According to r²SCAN+SOC, AgAs3Ge2 (Imm2, No. 44) has a cell volume (12 atoms) of 287.2 Å³.